Simulation summary

At the OFR2 level, B3PAsSb [Imm2] (at 9 GPa) shows a calculated electronic band gap of 0.5 eV.
According to r2SCAN meta-GGA, SrAuScS3 [P21/m] has a calculated electronic band gap of 0.0 eV.
According to PBEsol+DMFT, Ru3Ni2 [R-3m] has a calculated electronic band gap of 0.0 eV.
According to HSE06 hybrid DFT, Li3SbSe4 [I-42m] has a calculated electronic band gap of 2.4 eV.